Q: What does r²SCAN give for CuNiSrBa in #186?
A: The ρ is 4.50 g cm⁻³ and the atomization energy per atom is 3.11 eV atom⁻¹.

Q: What does PET-OMat-S+D3(BJ) (machine-learned potential) give for a two-dimensional structure of Ga6SeS5 in #8 (2 layers)?
A: The cleavage energy is 0.29 J/m2.

Q: What does GGA-PBEsol give for TiAl2O5 in #36 (+2% uniaxial strain along [010]) (remark: doubtful)?
A: The electron effective mass is 3.07 mₑ.

Task: estimate the GGA-PBEsol result for ordered Cd0.5Zn0.5Te in #156.
Answer: ρ 5.797 g cm⁻³, average nearest-neighbour interatomic distance 2.679 Å, a-axis lattice constant 4.422 Å, lattice parameter c 7.324 Å and average distance from the Cd site to its 4 nearest neighbors 2.780 Å